DFT results

r2SCAN predicts that α-ThSi2-type LaSi2 has a high-energy cut-off of the phonon spectrum of 52 meV. r2SCAN gives LaRhSi (P213) a high-energy cut-off of the phonon spectrum of 48 meV. PBEsol + spin-orbit coupling predicts that YAgSb2 (P4/nmm) has a high-energy cut-off of the phonon spectrum of 21 meV. PBEsol + spin-orbit coupling gives Pt2Te3 (R-3m) a high-energy cut-off of the phonon spectrum of 23 meV. r2SCAN gives NiRhAs (P4/nmm) a high-energy cut-off of the phonon spectrum of 40 meV.